| crystal | space group | functional | result |
|---|---|---|---|
| Ru₄Mo₃Ti | Cmmm, No. 65 | PET-OMat-S (machine-learned potential) | conventional cell volume 236.4 Å³; number of formula units Z 2 |
| ReTl₂I₂Cl₄ | C2/m, No. 12 | r2SCAN+rVV10 | conventional cell volume (Z = 2) 538.0 Å³ |
| W3NbC4 | P-6m2 | r²SCAN | conventional cell volume 85.41 Å³; number of formula units Z 1 |
| SnSi₅C₆ | R3, No. 146 | r²SCAN | conventional cell volume (hexagonal axes) 401.9 Å³; number of atoms in the cell 36; volume per atom 11.16 Å³ |
| Rb2NbSeBr3Cl2 | Fmm2 | PET-MAD-S 1.6 (machine-learned potential) | conventional cell volume (Z = 4) 1128 Å³ |
| Ga₄TeSeS₂ | P3m1, No. 156 | PBE+D3(BJ) | conventional cell volume 192.9 Å³; number of atoms in the cell 8 |
| MoZnO₄ | I4₁/a, No. 88 | PBEsol+U | conventional cell volume 256.8 Å³; number of atoms in the cell 24; volume per atom 10.70 Å³ |
| Mn₇Tb₄Si₆ | Im3̄m, No. 229 | PBE | conventional cell volume (34 atoms) 567.8 Å³; volume per atom 16.70 Å³ |
| Rh₂YbP₂ | I4/mmm, No. 139 | r²SCAN | conventional cell volume 152.7 Å³; number of formula units Z 2 |
| Au₂PtTi₃BN₂ | P3̄m1, No. 164 | r²SCAN | conventional cell volume (Z = 2) 219.6 Å³; volume per atom 12.20 Å³ |
| W3Mo5 | C2 | EAM (force field) | conventional cell volume 253.1 Å³; number of formula units Z 2 |
| In₆N₂P₂SbAs | P1, No. 1 | PET-MAD-S 1.6 (machine-learned potential) | conventional cell volume 280.7 Å³; number of atoms in the cell 12 |